Simulation summary

r2SCAN with HSE06 band edges gives a V(Hf) center in K2HfH6 in P-62m, no. 189 (in equilibrium with the host's decomposition products) a formation energy with the Fermi level at midgap of 4.61 eV.

r2SCAN with HSE06 band edges predicts that Na on Rb's site in Rb2NaHoF6 in I4/m (in the growth that favours it most) has a formation energy with the Fermi level at midgap of 0.85 eV.

r2SCAN with HSE06 band edges gives a Si(Sb) center in LaPdSbO6 in P312, no. 149 (in equilibrium with the host's decomposition products) (remark: further charges may be stable) a formation energy with the Fermi level at midgap of 1.84 eV.

r2SCAN with HSE06 band edges predicts that a H(i) center in SrTiO3 in P4mm, no. 99 (defect formation energy minimized over growth conditions) (remark: By its imaginary polar vibration the perfect crystal would distort at 0 K, and these numbers are for the undistorted form) has a formation energy with the Fermi level at midgap of 0.46 eV.